Calculated properties

EAM (force field) predicts that Ag₂Au (C2/m, monoclinic) (-2.25% biaxial strain parallel to (001)) has a strain-induced change in total energy of 7.995 meV atom⁻¹ and an average in-plane stress (tensile positive) of -3.572 GPa.